{"formula": "Cs₂GdTbTe₄", "sg": "P3̄m1", "xc": "r²SCAN+rVV10 shifted to the HSE06 gap", "real part of the refractive index at 589 nm with the electric field perpendicular to c": 2.88, "refractive index n in the crystallographic c direction at λ = 589 nm": 2.66}